Simulation summary

formula & symmetry & system & method & result \\
\hline
vysotskite (PdS) & P42/m & Ni on Pd's site, site 2c at 0 0.5 0, in the growth that favours it most & r2SCAN with HSE06 band edges & defect formation energy ΔH$_{D}$,q (q = 0, E$_{F}$ = E$_{V}$) 0.07 eV \\
monoclinic MgBa$_{2}$Si$_{2}$O$_{7}$ & - & P$_\text{Si}$, in the growth environment that most promotes this defect & r2SCAN with HSE06 band edges & defect formation energy ΔH$_{D}$,q (q = +1, E$_{F}$ = E$_{V}$) -3.17 eV; defect formation energy ΔH$_{D}$,q (q = -1, E$_{F}$ = E$_{V}$) 7.55 eV \\